DFT results

crystal, symmetry, theory, result
TlHgSe, C2/m, r2SCAN, unit cell volume 360.6 Å³; number of formula units Z 4
ScMnFe₄, #216, r2SCAN, unit-cell volume 335.8 Å³; number of formula units Z 4
CdHgSe2, P-4m2, PBEsol, unit-cell volume 114.3 Å³; number of atoms in the cell 4
UBC, #63, TM, cell volume V (12 atoms) 137.9 Å³; volume per atom 11.49 Å³
zinc-blende CuO, -, r2SCAN, unit cell volume 88.92 Å³; number of formula units Z 4
Ti6NbRh5, Immm, r2SCAN, unit cell volume 359.8 Å³; number of formula units Z 2; volume per atom 14.99 Å³
V2O5, I4/mmm, PBEsol, unit-cell volume (Z = 2) 211.6 Å³; volume per atom 15.12 Å³
CoMoCl₅, #63, r2SCAN+U, unit cell volume (Z = 4) 753.2 Å³
GaAlAsP, #24, PBEsol, volume of the conventional unit cell 344.0 Å³; number of formula units Z 4
BaCuSF, #129, PBEsol, cell volume 145.9 Å³; number of formula units Z 2; volume per atom 18.24 Å³
Zr3WRu2Si3, Amm2, PBE, volume of the unit cell 292.8 Å³; number of atoms in the cell 18; volume per atom 16.27 Å³
AgCu2AsS4, I-42m, r2SCAN+rVV10, cell volume V 306.7 Å³; number of formula units Z 2
FeClF2, Cc, r2SCAN+U, unit cell volume 247.2 Å³; number of atoms in the cell 16; volume per atom 15.45 Å³
BaHSBr, #8, r2SCAN+rVV10, unit cell volume (8 atoms) 235.0 Å³; volume per atom 29.38 Å³
Y₃VO₆, #36, r2SCAN+U, unit-cell volume (40 atoms) 536.0 Å³; volume per atom 13.40 Å³
CoNi, R-3m, r2SCAN, conventional cell volume (hexagonal axes) 127.2 Å³; number of atoms in the cell 12; volume per atom 10.60 Å³